famatinite-type In0.75Ga0.25As in I-42m, #121 was studied in r²SCAN, where its unit-cell volume (16 atoms) equals 431.2 Å³.
GeSc4Te7 in P-3m1 was studied in rVV10, where its unit-cell volume (12 atoms) equals 363.7 Å³.